- Y8GeTe4Se3 (R-3m): r2SCAN+rVV10 (remark: metallic, and in good metals electrons carry most of the heat) bulk modulus divided by modulus of rigidity 1.72, v_l 4.64 km s⁻¹, transverse acoustic velocity 2.66 km s⁻¹, mean sound velocity v_m 2.95 km s⁻¹, Debye temperature (Θ_D) 295 K, glass limit of κ_lat 0.62 W/m-K
- rhombohedral K3Sr3OsO8 (No. 166): r²SCAN first-neighbor distance r(Os–O) 1.91 Å, first-neighbor distance r(Sr–O) 2.41 Å, first-neighbor distance r(K–O) 2.75 Å
- tetragonal LaTiO (No. 129): GGA-PBEsol density of states within about 0.2 eV of the Fermi energy 1.093 states/eV per atom, spin polarisation of the electronic states near the Fermi level -31.27 %, largest single-site spin moment (m_max) 0.557 Bohr magnetons
- orthorhombic Sc2Ni3In5 (No. 36): r²SCAN intraband plasma frequency 3.41 eV, root mean square (RMS) electron velocity on the Fermi surface 4.06 ×10⁵ m/s, resistivity–mean free path product (ρλ) 18.0 ×10⁻¹⁶ Ω m², minimum plasma frequency 2.06 eV, largest principal plasma frequency 4.70 eV, best-axis ρλ 9.67 ×10⁻¹⁶ Ω m²
- cubic NiPS (No. 198): r²SCAN rigidity modulus 69.6 GPa, modulus of elasticity in tension 175 GPa, ν 0.26, mass per unit volume 4.75 g/cc, incompressibility K 120 GPa, universal anisotropy index (5G_V/G_R + K_V/K_R − 6) 0.04
- tetragonal TiRh3In2 (No. 123): GGA-PBEsol c33 211.4 GPa, c44 83.30 GPa, polarization-averaged intraband plasma energy 3.691 eV, unscreened plasma energy in the basal plane 2.913 eV, Drude plasma frequency for light polarized along c 4.888 eV, direction-averaged ρλ 17.00 10⁻¹⁶ Ω m²
- tetragonal GdV2O4 (No. 141): harmonic phonons in HSE06 (with PBEsol+U's Born charges) ω_max(Γ) (HSE06, no LO-TO splitting) 661 cm⁻¹, largest imaginary phonon frequency (HSE06, given as negative, 0 if none) -215 cm⁻¹, lowest HSE06 optical phonon frequency at Γ (negative if imaginary) -215 cm⁻¹, lowest phonon frequency at cell-doubling wavevectors (HSE06, negative if imaginary) -164 cm⁻¹, upper limit of the phonon spectrum calculated with HSE06 667 cm⁻¹
- tetragonal YFeRuGe2 (No. 119): r²SCAN number of 4s electrons per germanium atom in filled states 1.3, mean energy of the filled germanium 4s states measured from the Fermi level -9.64 eV, number of 4p electrons per germanium atom in filled states 3.0, mean energy of the filled germanium 4p states measured from the Fermi level -3.73 eV
- tetragonal NaCdPO4 (No. 82), (100) biaxial strain, ε = -3%: HSE06+BSE E_b^exc of the direct-exciton ground state 1.192 eV, lowest bright exciton energy 4.571 eV, index of refraction n at a wavelength of 589 nm accounting for electron-hole attraction 1.678
- Ba2GdNbO6 (I4/m): revPBE+D3 magnetization M 0.70 μB per atom
- WPtAu (P4/nmm): HSE min. optical phonon freq. at Γ (imag. as negative) 34.50 cm⁻¹
- monoclinic Ba8AuZn2 (No. 12): r²SCAN density of states at the Fermi level 0.84 per eV per atom
- orthorhombic RbSn3Sb3 (No. 36): AMSET without the carriers' screening of phonons (r2SCAN's bands fitted to HSE06's, with spin-orbit coupling) AMSET thermopower at n = 10¹⁹ cm⁻³ and T = 900 K -460 uV/K, polar optical phonon scattering rate of electrons in the pure crystal at 900 K 137.1 per ps, ratio of POP to total scattering rate for electrons in the pristine crystal at T = 900 K 84 %
- tetragonal MgAl2GeN4 (No. 121), +3% biaxial (100) strain at constant perpendicular cell length: HSE06+BSE index of refraction n at a wavelength of 589 nm accounting for electron-hole attraction 2.339
- zinc-blende CdTe (F-43m), Cl on Te's site next to a vacancy of Cd: r²SCAN ΔE relative to the closest pair (lowest found, q = -1, d = 5.44 Å) 0.45 eV
- monoclinic La2Co2P2N (No. 12): r²SCAN volume scaling exponent of the magnetic moment 3.94
- AgInGeTe4 (I-4), Te vacancy: HSE (2+/0) CTL above the VBM 0.18 eV, (2+/0) CTL below the CBM 1.17 eV, (0/-) CTL above the VBM 0.88 eV, (0/-) CTL below the CBM 0.47 eV, (-/2-) CTL above the VBM 1.00 eV, (-/2-) CTL below the CBM 0.35 eV
- orthorhombic MnInBr3 (No. 62): r2SCAN+U+rVV10 and PBEsol+U static ε_r 21.9
- trigonal FeNiGa (No. 156): r²SCAN (remark: metallic, and in good metals electrons carry most of the heat) bulk modulus divided by modulus of rigidity 2.35, v_l 5.58 km s⁻¹, transverse acoustic velocity 2.91 km s⁻¹, mean sound velocity v_m 3.26 km s⁻¹, Debye temperature (Θ_D) 425 K, glass limit of κ_lat 1.2 W/m-K
- hexagonal Tb5NiPb3 (No. 193): r²SCAN DOS(E_F) (with SOC) 0.81 per eV per atom
- trigonal Cd3ZnS2Te2 (No. 156), at 4.5 gigapascals: HSE min. optical phonon freq. at Γ (imag. as negative) 19.02 cm⁻¹
- rhombohedral ZnInGaO4 (No. 160), Si_Zn, growth conditions giving the lowest defect formation energy: r2SCAN with HSE06 band edges (remark: further charges may be stable) formation energy (E_F = E_g/2) -2.14 eV
- tetragonal ScNiAu2 (No. 119): r²SCAN B_0 150 GPa
- tetragonal Cs2SrPa2O7 (No. 139): r²SCAN hole effective mass in the ab plane 3.7 mₑ, hole effective mass along the c axis 1.1 mₑ
- 6H hexagonal perovskite Ba3Cr2MoO9: r2SCAN+U average on-site harmonic force constant for barium 111 N/m, average on-site harmonic force constant for chromium 341 N/m, average on-site harmonic force constant for molybdenum 554 N/m, average on-site harmonic force constant for oxygen 188 N/m
- orthorhombic Cd5ZnSTe5 (No. 25): PET-OMat-S (machine-learned potential) (remark: without LO-TO splitting) maximum zone-center phonon frequency (no LO-TO splitting) 225 cm⁻¹
- tetragonal LaZr2Pd2 (No. 139): BEEF-vdW density of states within about 0.2 eV of the Fermi energy 0.922 states/eV per atom
- tetragonal HfPd2Al5 (No. 139): r²SCAN resistivity–mean free path product along the worst axis 40.0 ×10⁻¹⁶ Ω m²
- monoclinic HgCrTeO6 (No. 15): r²SCAN number of 5d electrons per mercury atom in filled states 9.8, normalized first moment of the occupied Hg 5d projected density of states about the VBM -5.40 eV, number of 3d electrons per chromium atom in filled states 3.9, normalized first moment of the occupied Cr 3d projected density of states about the VBM -2.93 eV, number of 5s electrons per tellurium atom in filled states 0.7, normalized first moment of the occupied Te 5s projected density of states about the VBM -10.13 eV
- tetragonal Au6InSb (No. 123): r²SCAN CIELAB lightness L* 87, a* coordinate in CIELAB color space 1, b* 3, colour coordinate C* (CIELAB) 4
- monoclinic InAl3Ga2N6 (No. 8), (001) biaxial strain, ε = -3%: PET-OMAD-S+D3(BJ) (machine-learned potential) E_strained − E_unstrained 27.00 meV atom⁻¹, direction-averaged in-plane stress σ_ip (positive for tension) -13.32 GPa
- triclinic C6H4F8N2O6 (No. 2), uniaxial strain ∥ [100]: -1.5%: r2SCAN+D3(BJ) (remark: doubtful) directionally averaged hole effective mass (harmonic mean) 6.130 mₑ